First-principles data

## tetragonal W2RhPt in P4/mmm, tetragonal
r²SCAN results
formation energy: -0.20 eV per atom

## orthorhombic NaCd2ZnF8 in Cmmm, orthorhombic
r²SCAN results
formation energy: -2.36 eV per atom

## SnTe0.75Se0.25 in Pnma, orthorhombic, disordered solid solution
r2SCAN+rVV10 results
formation energy: -0.31 eV per atom

## Au3Cu in P63/mmc
r²SCAN results
formation energy: -0.02 eV per atom
observed: Au3Cu (phase not stated): formation enthalpy = -16.1 kJ/mol, or -0.0417 eV/atom (298 K)

## monoclinic MnRuIr3 in C2/m, monoclinic
r²SCAN results
formation energy: -0.16 eV per atom

## TiPoO4 in Cmc21
r2SCANh results
formation energy: -2.17 eV per atom

## orthorhombic Ta2MoSi6 in C222, orthorhombic
GGA-PBEsol results
formation energy: -0.56 eV per atom

## Y2PdSi3 in P6/mmm
r²SCAN results
formation energy: -0.96 eV per atom

## cubic ordered In0.75Al0.25P in P-43m, cubic
HSEsol results
formation energy: -0.41 eV per atom

## YScMgAl in F-43m
r²SCAN results
formation energy: -0.30 eV per atom

## rhombohedral CuFe(PO4)2 in R3, rhombohedral
r2SCAN+U results
formation energy: -1.89 eV per atom

## monoclinic Co2NbN2 in C2/m, monoclinic
r2SCAN+rVV10 results
formation energy: -0.28 eV per atom